First-principles data

According to HSE, Y3VO6 in R-3 has a maximum absolute site-projected moment within V spheres of 1.60 μ_B.
According to r2SCAN+rVV10, Bi2Cu2ScO4S2 in I4/mmm has a hyperbolic bandwidth of 0.54 eV and an average interband contribution to Im(ε) in the 800–2500 nm range of 1.8.
According to PBEsol + spin-orbit coupling, D019 WIr3 has an electrical resistivity along the a axis at 300 K of 22 μΩ-cm and a resistivity parallel to c at 300 K of 18 μΩ-cm.
At the vdW-DF2 level, Hf2N2AtBr in C2/c shows a calculated band gap of 2.0 eV.